DFT results

According to r²SCAN+D3(BJ), IOY (No. 166) ((0001)-plane biaxial strain: -2.4%) has an average electron effective mass of 1.23 mₑ.
According to r²SCAN+DMFT at 600 K with a fixed double counting, In3Rh2Zr3 (No. 189) has a magnetic-ion contribution to the states at the poorer edge of the DMFT gap (0 if there is no gap or a wide band sets it) of 0.00 %.